## Fe(TeO₃)F (P2₁/c, no. 14)
r²SCAN+U results
max. phonon frequency: 790 cm⁻¹
highest LO phonon frequency at Γ: 790 cm⁻¹
average phonon frequency ⟨ω⟩: 335 cm⁻¹
ΘD from the first moment of the phonon DOS: 643 K
width of the largest phonon bandgap: 12 cm⁻¹
vibrational energy at 0 K: 62.4 meV per atom

## KCd₂GaO₄ (I4̄2m, no. 121)
r²SCAN shifted to the HSE06 gap results
calculated energy difference ΔE (absorption onset minus band gap): 0.06 eV
lowest photon energy with direct absorption coefficient α_dir ≥ 10 μm⁻¹: 3.51 eV
direct absorption coefficient at 589 nm: 0.00 per μm
η_max of an ideal 0.5 μm thick solar cell (direct transitions only): 12.7 %

## TeSe₂ (C2, no. 5), -3% uniaxial deformation along [010], cell otherwise fixed
rVV10 results
remark: doubtful: it relaxed to a cell whose proportions differ from the given one's by over 8%
min. optical phonon freq. at Γ (imag. as negative): 92.00 cm⁻¹

## Mn6Ga5 (C2/m)
r²SCAN results
Ga–Ga nearest-neighbor distance: 2.59 Å
nearest-neighbour bond length d(Mn–Ga): 2.59 Å

## Ca₅Pd₆Ag (Immm, no. 71)
r²SCAN results
real part of the dielectric function at 633 nm: -7.3
imaginary part of the dielectric constant at a wavelength of 633 nm: 9.0

## Rh₅InAl₄ (P4/mmm, no. 123)
r²SCAN results
partial DOS of Rh 4d states at EF per eV and Rh atom: 0.33
partial DOS of In 5s states at EF per eV and In atom: 0.011
partial DOS of In 5p states at EF per eV and In atom: 0.20
partial DOS of Al 3p states at EF per eV and Al atom: 0.13

## BaIn₆Ge₂ (P4/mmm, no. 123)
r²SCAN results
reflectivity at 450 nm: 73 %
reflectivity at 550 nm: 73 %
reflectivity at 633 nm: 74 %
reflectivity at 650 nm: 75 %

## Au2(Se2O5)(SeO3)2 (C2/c), O vacancy, site 8f at 0.13 0.05 0.75
r²SCAN with HSE06 band edges results
remark: further charges may be stable
(2+/+) charge transition level above the VBM: 1.13 eV
(2+/+) charge transition level below the CBM: 1.85 eV
(+/0) charge transition level above the VBM: 1.62 eV
(+/0) charge transition level below the CBM: 1.36 eV

## MgHf₂Ti (P4/mmm, no. 123)
WC results
average volume per atom: 20.5 Å³/atom

## Mg2CrV3O11 (P-1)
r²SCAN+U results
mean Bader charge on magnesium atoms: 1.78 e
mean Bader charge on chromium atoms: 1.94 e
mean Bader charge on vanadium atoms: 2.32 e
mean Bader charge on oxygen atoms: -1.13 e

## TiVPtS₆ (Cm, no. 8), -1% equibiaxial strain in (010)
HSE06+D3(BJ) results
magnetization M: 0.11 Bohr magnetons per atom

## FePd7 (Fm-3m)
r²SCAN+rVV10 results
DOS near EF (about ±0.4 eV): 0.973 states/eV per atom
spin polarization P close to the Fermi level: -48.99 %
highest spin magnetic moment among all atomic sites: 3.624 μB

## BaAs₂F₈ (C2/m, no. 12)
HSE06 results
high-frequency relative permittivity: 2.46
n: 1.57
birefringence magnitude: 0.082
sub-gap reflectivity R: 0.049
optical polarizability: 12.5 Å³ per formula unit

## Ba₄Ga(CN₂)N₃ (P2₁/c, no. 14)
r²SCAN shifted to the HSE06 gap results
refractive index in the long-wavelength limit: 2.30
high-frequency relative permittivity: 5.28
n at 589 nm: 2.46
Δn(λ → ∞): 0.135
birefringence Δn at 589 nm: 0.138
lowest photon energy with direct absorption coefficient α_dir ≥ 1 μm⁻¹: 2.77 eV

## CaAcAgTe₃ (P2₁/m, no. 11), Te vacancy (V_Te), 2e (0.75, 0.25, 0.99)
r²SCAN+rVV10 with HSE06 band edges results
remark: further charges may be stable
(2+/+) charge transition level above the VBM: 0.49 eV
(2+/+) charge transition level below the CBM: 0.99 eV
(+/0) charge transition level above the VBM: 0.62 eV
(+/0) charge transition level below the CBM: 0.85 eV

## Co₂VGa (Fm3̄m, no. 225)
r²SCAN results
interband contribution to ε2 at 3 eV: 25
interband contribution to ε2 at 5 eV: 7.8

## α-BeCl₂ (Ibam, no. 72)
r²SCAN+rVV10 results
first-order pressure coefficient of the electronic gap: -259 meV/GPa
calculated hydrostatic deformation potential of the gap (dE_g/dlnV): 2.92 eV
calculated hydrostatic deformation potential of the lowest direct gap (dE/d ln V): 3.93 eV
bulk modulus of elasticity: 11.3 GPa

## MnFe₃Co₄ (P4/mmm, no. 123)
r²SCAN + spin-orbit coupling results
net spin magnetization: 2.39 T

## Mg₃In₂Sn₄ (C2/m, no. 12)
r²SCAN results
volume-specific absorption cross-section σ_abs/V of a small sphere in H₂O (400–700 nm): 5.5 μm²/μm³
volume-specific absorption cross-section σ_abs/V of a small sphere in H₂O (700–1350 nm): 1.6 μm²/μm³

## CdSO₄·H₂O (P2₁/c, no. 14), O vacancy (V_O), 4e (0.28, 0.1, 0.23)
DD-RSH-CAM results
remark: further charges may be stable
(2+/0) charge transition level above the VBM: 4.36 eV
(2+/0) charge transition level below the CBM: 3.96 eV

## Ba₃CaO₄ (Amm2, no. 38), p-type carriers
HSE06 + spin-orbit coupling results
Seebeck coefficient S at T = 300 K and doping concentration 1e+18 cm⁻³: 625 uV/K
Seebeck coefficient S at T = 300 K and doping concentration 1e+19 cm⁻³: 429 uV/K
Seebeck coefficient S at T = 300 K and doping concentration 1e+20 cm⁻³: 247 uV/K
Seebeck coefficient S at T = 300 K and doping concentration 1e+21 cm⁻³: 105 uV/K

## LaPt2Al4Si (P4/nmm)
r²SCAN results
shear modulus of elasticity: 60.0 GPa
elastic modulus (E): 154 GPa
Poisson ratio (ν): 0.29
ρ: 7.44 g cm⁻³
bulk modulus of elasticity: 121 GPa
universal anisotropy factor AU: 0.12

## sperrylite (PtAs₂), r²SCAN-relaxed geometry
DD-RSH-CAM results
remark: without spin–orbit coupling, which may invert its bands
calculated band-gap energy: 0.37 eV
experiment: band gap 0.55 eV

## MgPdAu₆ (Fmmm, no. 69)
r²SCAN results
partial DOS of Pd 4d states at EF per eV and Pd atom: 0.31
partial DOS of Au 5d states at EF per eV and Au atom: 0.085